{"compound": "amorphous Zn54Mg17In15W14 oxide", "method": "r2SCAN", "remark": "a learned potential made the glass", "static dielectric constant ε0": 15.743}
{"compound": "amorphous Al53Hf36Si11 oxide", "method": "r2SCAN", "remark": "a learned potential made the glass", "static dielectric constant ε0": 11.542}
{"compound": "amorphous Si–Al–Sr–O (15.3 at.% Si, 12.9 at.% Al, 11 at.% Sr and 60.9 at.% O)", "method": "r2SCAN", "remark": "a learned potential made the glass", "static dielectric constant ε0": 7.843}
{"compound": "amorphous Al–Lu–Mg–La–O (29 at.% Al, 5.7 at.% Lu, 4.1 at.% Mg, 2 at.% La and 59.2 at.% O)", "method": "r2SCAN", "remark": "a learned potential made the glass", "static dielectric constant ε0": 9.655}